{"compound": "TlAuS", "space_group": "Pmma", "method": "r²SCAN+rVV10", "6s-projected electron count per Tl site in the occupied bands": 1.9, "occupied Tl 6s band centre relative to the VBM [eV]": -4.98, "6p-projected electron count per Tl site in the occupied bands": 1.1, "5d-projected electron count per Au site in the occupied bands": 9.5, "occupied Au 5d band centre relative to the VBM [eV]": -4.08, "3p-projected electron count per S site in the occupied bands": 4.6}
{"compound": "HoP2Rh2", "space_group": "P4/nmm", "system": "(111)-oriented surface", "method": "r2SCAN", "γ_surf [J/m^2]": 1.15}
{"compound": "PtSeSn", "space_group": "Pca2_1", "method": "r2SCAN", "tin electric field gradient (Vzz) [×10²¹ V/m²]": 20.6, "electric field gradient asymmetry η at the tin nucleus": 0.04, "selenium electric field gradient (Vzz) [×10²¹ V/m²]": -4.35, "electric field gradient asymmetry η at the selenium nucleus": 0.36}
{"compound": "Ag4Se8Sn3", "space_group": "R-3m", "method": "r²SCAN+rVV10", "minimum Ag–Se interatomic distance [angstrom]": 2.53, "Ag–Ag nearest-neighbor distance [angstrom]": 2.72, "minimum Sn–Se interatomic distance [angstrom]": 2.72}
{"compound": "NbCu3Zn2", "space_group": "P4/mmm", "method": "r2SCAN", "Zn quadrupolar coupling constant CQ (absolute value) [MHz]": 1.18, "highest Zn NQR frequency [MHz]": 0.355}
{"compound": "Se8SnV4", "space_group": "C2/m", "method": "r2SCAN", "DOS at the Fermi level [per eV per atom]": 0.20}
{"compound": "BaRbS4Ta", "space_group": "P2_1/m", "method": "r²SCAN+rVV10", "Bader volume averaged over Rb sites [Å3]": 28.7, "Bader volume averaged over Ba sites [Å3]": 27.1, "Bader volume averaged over Ta sites [Å3]": 14.4, "Bader volume averaged over S sites [Å3]": 36.0}
{"compound": "A15 AlV3", "system": "(110)-oriented surface, top layer 2 V, then V and, on the other side, top layer 2 Al, then 2 V", "method": "r2SCAN", "average surface energy of the two slab faces [J/m^2]": 2.49, "mean surface stress (fxx + fyy)/2 (tension positive) [N/m]": 2.1}
{"compound": "GaPd6Pt3", "space_group": "P2_1/m", "method": "r2SCAN", "E_f [eV per atom]": -0.21}
{"compound": "Al4Cu3Ru", "space_group": "P4/mmm", "system": "neutral copper vacancy (V_Cu) (site 2 of 3), 32-atom cell, μi = μi(pure element)", "method": "vdW-DF-cx", "remark": "doubtful: it includes the strain energy of another functional's geometry", "formation energy E_f [eV]": 0.41}
{"compound": "AsCuIn2Te2", "space_group": "I-4m2", "method": "PET-OMAD-S (machine-learned potential)", "volume [A^3/atom]": 29.3}
{"compound": "corundum-type Mg4O9Ta2", "space_group": "P-3c1", "method": "revTPSS", "E_f [eV per atom]": -2.85}
{"compound": "CdO8Pb2U", "space_group": "Pmmm", "method": "HSE06", "calculated smallest direct band-gap energy Eg,dir [eV]": 1.42}
{"compound": "AgAlHg2Te4", "space_group": "I-42m", "method": "r²SCAN+rVV10 shifted to the HSE06 gap", "calculated absorption edge offset above Eg [eV]": 0.05, "absorption threshold for vertical transitions at α = 10 μm⁻¹ [eV]": 2.03, "linear absorption coefficient (direct transitions, 589 nm) [per μm]": 12, "ideal solar cell efficiency η (thickness L = 0.5 μm, direct absorption) [%]": 29.3}
{"compound": "F2H4K3Sc", "space_group": "P-1", "method": "r²SCAN+rVV10", "remark": "doubtful", "hole effective mass (harmonic mean over directions) [m0]": 1.877}
{"compound": "B2LuO6V", "space_group": "R-3", "method": "r2SCAN", "remark": "the magnetic order is undecided", "maximum atomic magnetic moment μ_max [Bohr magnetons]": 1.58, "saturation magnetization [T]": 0.23, "energy gain of the FM state over the most stable alternative spin configuration [meV per magnetic atom]": 0.0}
{"compound": "ε-Ti2N", "space_group": "P42/mnm", "system": "-2.4% biaxial strain in the (100) plane", "method": "PBEsol+DMFT", "highest long-lived on-site d-electron moment in the paramagnetic (PM) phase [Bohr magnetons]": 0.093, "maximum instantaneous local moment of a d shell [Bohr magnetons]": 1.561, "quasiparticle mass renormalisation": 1.177}
{"compound": "InS2Te", "space_group": "R-3m", "method": "WC", "DOS within ~0.2 eV of EF [states/eV per atom]": 0.331, "⟨vF⟩ [10⁵ m/s]": 5.638}
{"compound": "AsGe2Hg2P3", "space_group": "C2", "system": "holes", "method": "HSE06 with spin–orbit coupling", "Seebeck coefficient at 600 K and a carrier concentration of 1e+18 cm⁻³ [μV/K]": 493, "Seebeck coefficient at 600 K and a carrier concentration of 1e+19 cm⁻³ [μV/K]": 314, "Seebeck coefficient at 600 K and a carrier concentration of 1e+20 cm⁻³ [μV/K]": 169, "Seebeck coefficient at 600 K and a carrier concentration of 1e+21 cm⁻³ [μV/K]": 75}
{"compound": "Hf3Ti3V2", "space_group": "Immm", "system": "at a pressure of 8 GPa", "method": "r2SCAN", "DOS within ~0.2 eV of EF [states/eV per atom]": 1.655}
{"compound": "Nb2Mn2Si", "space_group": "C2/m", "system": "double counting: fixed, bands: pbesol, kelvin: 600", "method": "PBEsol+DMFT at 600 K with a fixed double counting", "percentage of magnetic-ion-derived states at the poorer edge of the DMFT gap Eg, reported as 0 if Eg is zero or set by a wide band [%]": 0.00}
{"compound": "KCmTe2", "space_group": "R-3m", "method": "r²SCAN+rVV10", "E_f [eV per atom]": -1.57}
{"compound": "AlGa7Se5Te3", "space_group": "P3m1", "system": "(0001)-plane biaxial strain: +1.5%", "method": "MN15", "calculated minimum direct band gap [eV]": 2.237}
{"compound": "PbFI/Bi2Te3 van der Waals heterostructure", "method": "r²SCAN+rVV10", "interlayer binding energy per unit area [meV/Å^2]": 11.18, "vdW gap width [angstrom]": 3.72}